Simulation summary

We ran r²SCAN on USnO in P4/nmm and found that its abs(m<sub>spin</sub>) on U (SOC) is 1.97 μB and its total spin magnetic moment with spin-orbit coupling is 2.57 μB per formula unit.
When BClBrI in P2<sub>1</sub>/m (1 GPa) is calculated with HSE06+D3, the calculated energy gap is 4.29 eV.